Calculated properties

Formula  Space group  Functional  Remark  Result
CrSbPo  Pca21  r²SCAN+rVV10  -  net magnetic moment per f.u. 3.0 Bohr magnetons
Eu2Pt  Pa-3  PBE  -  net magnetic moment 14.0 μB per formula unit
NaOsF6  R-3m  HSE12  another spin order may be lower  net magnetic moment 3.00 μB/formula unit
GdFe3(BO3)4  R32  vdW-DF3-opt2  in its own antiferromagnetic order  total spin moment 0.00 μB/formula unit
EuF2  Fm-3m  optB86b-vdW  -  net moment 7.00 μB/formula unit
YAu  Cmcm  r2SCAN  -  net magnetic moment per f.u. 0.00 Bohr magnetons
LiMnAg  P4/nmm  r2SCAN  -  net magnetic moment 0.00 μB per formula unit
In8As7PS32  P-4  r²SCAN+rVV10  -  net moment 0.00 μB/formula unit
AlSiCN  Pmn21  HSE06  -  magnetic moment 0.00 μB/formula unit
MnInGaTe4  I-4  M05-2X  not the ground state  magnetic moment 5.00 μB/formula unit
NiGa2Se4  C2  r2SCAN  -  total magnetic moment 0.00 μB per formula unit
Cu2AgP2  R-3m  r²SCAN+rVV10  -  net moment per formula unit 0.00 μB
Li2Ge2Br3Cl3  R3  r2SCAN  -  magnetic moment 0.00 μB per formula unit
SrNi2In2  C2/m  r2SCAN  -  magnetic moment 0.00 μB/formula unit
Tl2Fe2O5  P4/mmm  r²SCAN+U  -  magnetic moment 0.00 μB per formula unit
Al3GeS2  P3m1  r2SCAN  -  magnetic moment 0.00 μB per formula unit